DFT results

HSE predicts that the P-O pair (P(C)–O(C)) in 4H-SiC has a net spin moment (charge +3) of 0 μB and a net spin moment (charge +1) of 0 μB.

HSE gives the C-As pair (C(N)–As(N)) in GaN a net spin moment (charge +3) of 0 μB, a net spin moment (charge +2) of 1 μB, a net spin moment (charge +1) of 0 μB, a net spin moment (charge 0) of 1 μB and a net spin moment (charge -1) of 0 μB.